r²SCAN+rVV10 predicts that monoclinic C10H18O2 (space group #5) has a Bader volume averaged over C sites of 8.5 Å^3, a Bader volume averaged over H sites of 6.2 Å^3 and a Bader volume averaged over O sites of 15.8 Å^3. r²SCAN predicts that monoclinic La3RhAu2 (space group #12) has a Bader volume averaged over La sites of 23.3 Å^3, a Bader volume averaged over Rh sites of 31.1 Å^3 and a Bader volume averaged over Au sites of 34.8 Å^3. r²SCAN+rVV10 predicts that triclinic C14H15FN4O4 (space group #2) has a Bader volume averaged over C sites of 8.0 Å^3, a Bader volume averaged over H sites of 5.4 Å^3, a Bader volume averaged over O sites of 16.9 Å^3, a Bader volume averaged over N sites of 13.9 Å^3 and a Bader volume averaged over F sites of 14.6 Å^3. r²SCAN+rVV10 predicts that orthorhombic Sr2CaP2 (space group #36) has a Bader volume averaged over Sr sites of 21.8 Å^3, a Bader volume averaged over Ca sites of 14.7 Å^3 and a Bader volume averaged over P sites of 45.1 Å^3. r²SCAN predicts that rhombohedral SrW6S8 (space group #148) has a Bader volume averaged over Sr sites of 18.6 Å^3, a Bader volume averaged over W sites of 13.8 Å^3 and a Bader volume averaged over S sites of 23.4 Å^3. r²SCAN+rVV10 gives triclinic C5H11Cl2NO2PtS (space group #1) a Bader volume averaged over Cl sites of 30.4 Å^3. r²SCAN+U predicts that monoclinic Ca2CuTeO6 (space group #14) has a Bader volume averaged over Ca sites of 11.4 Å^3, a Bader volume averaged over Cu sites of 9.1 Å^3, a Bader volume averaged over Te sites of 8.4 Å^3 and a Bader volume averaged over O sites of 12.9 Å^3. r²SCAN predicts that tetragonal FePt5Cu4 (space group #123) has a Bader volume averaged over Fe sites of 9.7 Å^3, a Bader volume averaged over Pt sites of 17.1 Å^3 and a Bader volume averaged over Cu sites of 10.1 Å^3.